Within r2SCAN, AlCrO₈Pt₂ [Immm] is found to have a spectral extent of optical hyperbolicity of 0.00 eV and an average interband ε₂ between 800 and 2500 nm of 6.6. Within r2SCAN, Au₂La₂Ni [C2/m] is found to have a spectral extent of optical hyperbolicity of 0.00 eV and an average interband ε₂ between 800 and 2500 nm of 40. IrSe₂Zr₆ [P-62m] was studied in r2SCAN, where its spectral extent of optical hyperbolicity equals 0.00 eV and its average interband ε₂ between 800 and 2500 nm equals 47. AgAu₂Mg₄ [R-3m] was studied in r2SCAN, where its spectral extent of optical hyperbolicity equals 0.00 eV and its average interband ε₂ between 800 and 2500 nm equals 47. Within r2SCAN, Ca₄Pd₅Zr [P4/mmm] is found to have a spectral extent of optical hyperbolicity of 0.06 eV and an average interband ε₂ between 800 and 2500 nm of 47. BaNiSrZn [R3m] was studied in r²SCAN+rVV10, where its spectral extent of optical hyperbolicity equals 0.00 eV and its average interband ε₂ between 800 and 2500 nm equals 31. B₂CuNi₆ [Immm] was studied in r2SCAN, where its spectral extent of optical hyperbolicity equals 0.00 eV and its average interband ε₂ between 800 and 2500 nm equals 59. YNiIn [Pnma] was studied in r2SCAN, where its spectral extent of optical hyperbolicity equals 0.00 eV and its average interband ε₂ between 800 and 2500 nm equals 38. In₂Pt₄ScY [P-6m2] was studied in r2SCAN, where its spectral extent of optical hyperbolicity equals 0.00 eV and its average interband ε₂ between 800 and 2500 nm equals 33. In₅Sn₇ [Pmm2] was studied in r2SCAN, where its spectral extent of optical hyperbolicity equals 0.00 eV and its average interband ε₂ between 800 and 2500 nm equals 82. Al₂Au₂BaMg [P-3m1] was studied in r2SCAN, where its spectral extent of optical hyperbolicity equals 0.43 eV and its average interband ε₂ between 800 and 2500 nm equals 20. Within r2SCAN, Mg2Ga3 [P4/mbm] is found to have a spectral extent of optical hyperbolicity of 0.00 eV and an average interband ε₂ between 800 and 2500 nm of 39. Within r2SCAN, AgCa₂Zn₃ [Fmmm] is found to have a spectral extent of optical hyperbolicity of 0.00 eV and an average interband ε₂ between 800 and 2500 nm of 24. Within r2SCAN, BiN₂SSc₄ [P-6m2] is found to have a spectral extent of optical hyperbolicity of 0.35 eV and an average interband ε₂ between 800 and 2500 nm of 31. YMnCo [Imma] was studied in r2SCAN, where its spectral extent of optical hyperbolicity equals 0.00 eV and its average interband ε₂ between 800 and 2500 nm equals 39. Within r2SCAN, RuY₃Zn₈ [R3m] is found to have a spectral extent of optical hyperbolicity of 0.00 eV and an average interband ε₂ between 800 and 2500 nm of 43. Within r2SCAN, Ag₅Ga₂Zn [Immm] is found to have a spectral extent of optical hyperbolicity of 0.00 eV and an average interband ε₂ between 800 and 2500 nm of 46. Within r2SCAN, LaCoGa4 [Cmcm] is found to have a spectral extent of optical hyperbolicity of 0.00 eV and an average interband ε₂ between 800 and 2500 nm of 42. Rh₃Sr [R-3m] was studied in r2SCAN, where its spectral extent of optical hyperbolicity equals 0.00 eV and its average interband ε₂ between 800 and 2500 nm equals 60. Ni₇Y₂Zn₃ [P2/m] was studied in r2SCAN, where its spectral extent of optical hyperbolicity equals 0.00 eV and its average interband ε₂ between 800 and 2500 nm equals 48. Hf₄Rh₅Zr [P4/mmm] was studied in r2SCAN, where its spectral extent of optical hyperbolicity equals 0.00 eV and its average interband ε₂ between 800 and 2500 nm equals 31. Ca₂Ga₄Pd₃Sn [P-4m2] was studied in r2SCAN, where its spectral extent of optical hyperbolicity equals 0.00 eV and its average interband ε₂ between 800 and 2500 nm equals 41. Within r2SCAN, HfPd₅Sc₄ [P4/mmm] is found to have a spectral extent of optical hyperbolicity of 0.00 eV and an average interband ε₂ between 800 and 2500 nm of 12. CaP₂Pd₂Sr [P-3m1] was studied in r2SCAN, where its spectral extent of optical hyperbolicity equals 0.52 eV and its average interband ε₂ between 800 and 2500 nm equals 8.2.